Simulation summary

With HSE06, we obtain for glassy GeAsTeSe (atomic ratio Ge:As:Te:Se = 7:27:9.9:56.1) (remark: a learned potential made the glass) a calculated E_gap (excl. tail states) of 2.039 eV.
Calculations on amorphous Ge18Si17Te65 with r2SCAN+D3 (remark: a learned potential made the glass) yield a calculated E_gap (excl. tail states) of 1.059 eV.
Calculations on glassy GeSiSeS (atomic ratio Ge:Si:Se:S = 26:6:30.6:37.4) with HSE06 (remark: a learned potential made the glass) yield a calculated E_gap (excl. tail states) of 2.721 eV.